Calculated properties

Calculations on TiPd2Pt (Amm2, no. 38) with r2SCAN meta-GGA yield an interband ε2 at 0.5 eV of 23, an interband ε2 at 0.75 eV of 24, an interband ε2 at 1 eV of 32, an interband ε2 at 1.25 eV of 41, an interband ε2 at 1.5 eV of 45 and an interband ε2 at 2 eV of 41.
With r2SCAN meta-GGA, we obtain for BaSrGeO4 (P212121) a barium 5p occupation number per atom of 5.9, a centre of gravity of the occupied Ba 5p states with respect to the top of the valence band of -10.53 eV, a germanium 4s occupation number per atom of 0.5, a centre of gravity of the occupied Ge 4s states with respect to the top of the valence band of -5.84 eV, a germanium 4p occupation number per atom of 1.0 and a centre of gravity of the occupied Ge 4p states with respect to the top of the valence band of -3.07 eV.
Calculations on MnFeAlS4 (P4_122, no. 91) with r2SCAN meta-GGA yield a shear modulus of 35.6 GPa, a Young's modulus of 93.2 GPa, a ν of 0.31, a volumetric mass density of 3.41 g/cm³, an inverse volume compressibility of 81.0 GPa and a universal anisotropy index A^U of 0.69.
Calculations on Sr2Pt3AgSi4 (P-4m2, no. 115) with r2SCAN meta-GGA yield a ρλ product along the least favorable axis of 48.5 ×10⁻¹⁶ Ω m².